Calculated properties

formula  space group  theory  result
Sr$_{2}$BiInSe$_{5}$  Cmc2$_{1}$  r2SCAN+rVV10 shifted to the HSE06 gap  computed onset energy in excess of the band gap E$_{g}$ 0.52 eV; direct absorption onset at α = 10 μm⁻¹ 2.88 eV; direct optical absorption coefficient α at λ = 589 nm 0.27 per μm; theoretical maximum power conversion efficiency of a 0.5 μm thick solar cell from direct absorption 13.8 %
YBiOSe$_{2}$  P4/nmm  r2SCAN+rVV10 shifted to the HSE06 gap  computed onset energy in excess of the band gap E$_{g}$ 0.03 eV; direct absorption onset at α = 10 μm⁻¹ 1.42 eV; theoretical maximum power conversion efficiency of a 0.5 μm thick solar cell from direct absorption 30.3 %
AgCuF4  I4/mcm  r2SCAN shifted to the HSE06 gap  computed onset energy in excess of the band gap E$_{g}$ 0.12 eV; direct absorption onset at α = 10 μm⁻¹ 1.35 eV; direct optical absorption coefficient α at λ = 589 nm 57 per μm; theoretical maximum power conversion efficiency of a 0.5 μm thick solar cell from direct absorption 28.8 %
GeSi$_{2}$As$_{4}$  I-42m  r2SCAN shifted to the HSE06 gap  computed onset energy in excess of the band gap E$_{g}$ 1.12 eV; direct absorption onset at α = 10 μm⁻¹ 1.98 eV; direct optical absorption coefficient α at λ = 589 nm 19 per μm; theoretical maximum power conversion efficiency of a 0.5 μm thick solar cell from direct absorption 7.7 %